Computed values

Compound  Space group  Theory  Result
LiGe₂P₃  Imm2  DFT-HSE06  volume of the unit cell 243.4 Å³; number of formula units Z 2; volume per atom 20.29 Å³
CdYPd  P-62m  DFT-PBEsol  volume of the unit cell 188.7 Å³; number of atoms in the cell 9
defect chalcopyrite CdIn₂Te₄  -  DFT (LDA)  volume of the unit cell (Z = 2) 460.8 Å³
B2 NiAl  Pm-3m  DFT-r2SCAN  volume of the unit cell (2 atoms) 23.48 Å³
AcSBr  P2₁/c  r2SCAN+rVV10  volume of the unit cell 386.4 Å³; number of formula units Z 4
Cd₂TiO₄  Fd-3m  DFT-r2SCAN  volume of the unit cell 726.9 Å³; number of formula units Z 8
ordered Mg₀.₅Zn₀.₅O  R-3m  DFT (LDA)  volume of the unit cell (hexagonal axes) 220.2 Å³; number of atoms in the cell 24
Rh₂Co₃Al₅  P-6m2  PET-OMat-S (machine-learned potential)  volume of the unit cell (Z = 1) 140.7 Å³